Calculated properties

Calculations on Na5Np3O12 (sodium neptunium oxide) [P-62m] with HSE06 yield a calculated bandgap energy of 0.00 eV.
Calculations on the Ba-Ni-Rh compound Ba2NiRh2 [Immm] with r2SCAN with spin–orbit coupling yield a MAE per unit volume of 0.10 MJ/m³.
With optB86b-vdW, we obtain for TiVC [I41md] an electronic DOS in a window of about ±0.4 eV centered on the Fermi energy of 0.728 states/eV per atom.
With HSE06, we obtain for Ce3NbO7 (cerium niobium oxide) [Cmcm] a largest unsigned sphere-projected magnetic moment among cerium sites of 0.94 μ_B.
Calculations on the 155Gd Mössbauer spectrum of Gd-Rh-Pt compound GdRhPt [Imma] with r2SCAN yield a δ(Gd) relative to the SmPd3 source of 0.28 mm/s, a gadolinium nuclear quadrupole coupling e²Qq of -0.09 mm/s, an electric field gradient (EFG) Vzz at gadolinium nuclei of -0.198 ×10²¹ V/m² and a η of the EFG at Gd of 0.82.
With HSE06, we obtain for InNbO2F2 [Pna21] a net spin moment of 0.00 μB/atom.
With r2SCAN, we obtain for Cu3(P2O7)2 [P-1] a calculated logarithmic volume derivative of the minimum direct bandgap of 0.34 eV and a bulk modulus B of 31.1 GPa.
With r2SCAN with HSE06 band edges, we obtain for Al on Mg's site in Cu2MgTiS4 [I-42m] (remark: further charges may be stable) an E_ZPL (hole capture, initial charge 0) of 1.61 eV, a structural relaxation energy after a defect of charge 0 captures a hole of 0.07 eV, an emission maximum assuming radiative hole capture by a center of charge 0 of 1.54 eV and a FWHM at 300 K of the luminescence from hole capture by a centre of charge 0 of 0.14 eV.
With HISS, we obtain for LaAuO (lanthanum gold oxide) [P4/nmm] a bulk modulus B of 77 GPa.
With r2SCAN, we obtain for the Mg-Ga-Sn compound Mg7Ga5Sn [Imm2] a number of electrons in occupied 5p states per Sn atom of 3.0 and a tin 5p band centre (filled states only, Fermi level at zero) of -2.73 eV.
Calculations on Ru2As3P [Pm] with r2SCAN yield an electron effective mass of 0.72 m_0.
Calculations on the Ag3Rh(PO4)2(110) surface [C2/m] (AgO (out of AgPO) termination above P (out of AgPO) and 2 O) with r2SCAN yield an outward relaxation of surface Ag atoms relative to the slab center of -0.18 angstrom and an outward relaxation of surface O atoms relative to the slab center of -0.17 angstrom.
Calculations on Sc7C5 (scandium carbide) [C2/m] with r2SCAN+rVV10 (remark: the magnetic order is undecided) yield a net spin moment of 0.03 μB/atom.
Calculations on RbSm3F10 (rubidium samarium fluoride) [Fm-3m] with r2SCAN yield a Pugh's ratio B/G of 2.12, a longitudinal wave velocity of 5.03 km s⁻¹, a transverse wave speed cT of 2.71 km s⁻¹, a Debye sound velocity vD of 3.02 km s⁻¹, a Debye temperature (ΘD) of 366 K and a κph,min of 0.96 W/m-K.
With HSE06, we obtain for tilasite (CaMg(AsO4)F) a formation energy of -2.59 eV/atom.
With r2SCAN, we obtain for ScP3O9 [Cc] a largest electro-optic tensor element rij of 1.11 pm/V, a maximum electro-optic figure of merit n³r of 4.64 pm/V and a largest n³r divided by the dielectric constant along the field of 0.73 pm/V.
With DD-r2SCANH, we obtain for K2CaH3F [Immm] (biaxially strained by +1% in the (001) plane) a calculated bandgap energy of 6.41 eV.
Calculations on the La-Cu-Ga compound LaCu3Ga2 [P63/mmc] with r2SCAN yield an atomic volume of 17.4 Å³ per atom.
Calculations on 1:2 ordered perovskite Ba3CaTa2O9 with HSE06 yield a calculated minimum vertical gap between the valence and conduction bands of 5.02 eV, a calculated electronic band gap Eg with SOC included of 4.78 eV and a calculated lowest direct energy gap with spin–orbit effects of 4.93 eV.
With r2SCAN, we obtain for Ca3Pd2Zn2P4 (calcium palladium zinc phosphide) [P-3m1] an unscreened Drude plasma energy of 3.79 eV, a smallest principal value of unscreened ħω_p of 0.35 eV, a first (lowest) plasmon energy of 1.55 eV, a width of the transparent region above the plasmon frequency of 0.00 eV, a solar absorptance αs (opaque) of 60 % and a T_lum (film thickness 10 nm) of 52 %.
With r2SCAN, we obtain for the Sc-Cu-Ga-Al compound Sc4Cu2GaAl [R-3m] a PDOS(EF) of scandium 3d orbitals per eV per atom of Sc of 0.88, a PDOS(EF) of copper 3d orbitals per eV per atom of Cu of 0.13, a PDOS(EF) of gallium 4s orbitals per eV per atom of Ga of 0.004, a PDOS(EF) of gallium 4p orbitals per eV per atom of Ga of 0.21 and a PDOS(EF) of aluminum 3p orbitals per eV per atom of Al of 0.16.
Calculations on V3Al2C2N3 [R3m] (biaxially strained by -2% in the (10-10) plane) with r2SCAN yield an electronic DOS in a window of about ±0.2 eV centered on the Fermi energy of 0.363 states/eV per atom, a total energy per atom referenced to zero strain of 14.99 meV per atom and an average in-plane stress (σxx + σyy)/2 (tensile > 0) of -14.12 GPa.
With PBEsol, we obtain for RbLi2Sb (rubidium lithium antimonide) [R3m] a lowest zone-center optical phonon frequency (negative if imaginary) of 41.11 cm⁻¹, an average lattice thermal conductivity at 300 K of 1.640 W/m-K, a κL perpendicular to c at 300 K of 1.915 W/m-K, a c-axis κ_lat at 300 K of 1.090 W/m-K and a κl,avg (300 K, no isotope scattering) of 1.656 W/m-K.
With r2SCAN, we obtain for Sr2Ru3B5 (strontium ruthenium boride) [C2] a Bader partial charge averaged over Sr sites of 1.36 e, a Bader partial charge averaged over Ru sites of -0.32 e and a Bader partial charge averaged over B sites of -0.35 e.